Calculated properties

## BaTm2O4 [Pnma], neutral Tm vacancy, site 4c at 0.07 0.25 0.39, Tm-rich
r2SCAN results
unrelaxed E_form: 15.33 eV
change in total magnetization ΔM (4f moments not counted): 1 μB

## barium metatantalate (BaTa2O6) [Pbam], neutral Vac_Ta, in the tantalum-rich limit
r2SCAN results
unrelaxed E_form: 19.85 eV
ΔM_tot: 1 μB

## SrPt4Ge12 [Im-3], neutral Sr vacancy, Sr-rich
r2SCAN results
unrelaxed E_form: 4.25 eV
ΔM_tot: 0.0 μB

## Bi2O(SO4)2 [P-1], neutral Vac_O, Wyckoff 2i, x = 0.11, y = 0.89, z = 0.07, oxygen-rich growth
r2SCAN results
unrelaxed E_form: 2.91 eV
ΔM_tot: 0.0 μB

## γ-Nb4N3 [I4/mmm], neutral N vacancy, site 4d at 0 0.5 0.25, N-rich
r2SCAN results
unrelaxed E_form: 2.61 eV
ΔM_tot: 0.0 μB

## ordered InSb0.5As0.5 [P-4m2], neutral Vac_In, in the indium-rich limit
r2SCAN+rVV10 results
unrelaxed E_form: 3.62 eV

## Ba3MoN4 (barium molybdenum nitride) [Pbca], neutral Vac_N, N-rich chemical potential, lattice site 8c, frac. coords. [0.07, 0.02, 0.35]
r2SCAN results
unrelaxed E_form: 3.51 eV
ΔM_tot: 1 μB

## TaMo2B2 (tantalum molybdenum boride) [P4/mbm], neutral Vac_B, in the boron-rich limit
r2SCAN results
unrelaxed E_form: 1.40 eV
ΔM_tot: 0.0 μB

## stannite Cu2HgSnSe4 [I-42m], neutral Hg vacancy, Hg-rich
r2SCAN results
unrelaxed E_form: 1.24 eV
ΔM_tot: 0.0 μB

## Ag6SiO4(SeO4) [I41/amd], neutral Ag vacancy, site 8e at 0 0.25 0.11, Ag-rich
r2SCAN results
unrelaxed E_form: 0.91 eV
ΔM_tot: 0.0 μB

## lanthanum indate (LaInO3) [P63cm], neutral Vac_La, Wyckoff position 2a at (0, 0, 0), La-rich limit
r2SCAN results
unrelaxed E_form: 15.74 eV
ΔM_tot: 1 μB

## hexagonal InGaO3 [P63/mmc], neutral Ga vacancy, Ga-rich
r2SCAN results
unrelaxed E_form: 10.36 eV
ΔM_tot: 1 μB

## danburite (CaSi2B2O8), neutral Vac_Ca, in the calcium-rich limit
r2SCAN results
unrelaxed E_form: 12.42 eV
ΔM_tot: 2 μB

## BaMn2Ge2 (barium manganese germanide) [I4/mmm], neutral Vac_Ge, in the germanium-rich limit
r2SCAN results
unrelaxed E_form: 2.34 eV
ΔM_tot: 0.0 μB

## chalcopyrite zinc silicon phosphide [I-42d], neutral Vac_P, in the phosphorus-rich limit
r2SCAN results
unrelaxed E_form: 3.73 eV
ΔM_tot: 1 μB

## LaIrSi3 (lanthanum iridium silicide) [I4mm], neutral Vac_Si, Wyckoff position 2a at (0, 0, 0.59), Si-rich limit
r2SCAN results
unrelaxed E_form: 2.15 eV
ΔM_tot: 0.0 μB